intermetallic LaCo2Al3 [Cmcm, orthorhombic] by r2SCAN → mean field temperature 816 K, Curie Weiss temperature 682 K, magnon bandwidth 741 meV, fastest magnon speed 45 km/s